Simulation summary

- rhombohedral FePt [R-3m, No. 166]: PBEsol volume of the unit cell (hexagonal axes) 81.59 Å³, number of atoms in the cell 6
- rock-salt InAs [Fm-3m]: r2SCAN unit cell volume 183.5 Å³, number of atoms in the cell 8
- Ti5TaC6 [C2/m]: PET-OMat-S (machine-learned potential) cell volume (24 atoms) 249.1 Å³, volume per atom 10.38 Å³
- monoclinic Ba₄Be₃SiO₆N₂ [C2, No. 5]: r2SCAN+rVV10 cell volume (Z = 4) 862.7 Å³, volume per atom 13.48 Å³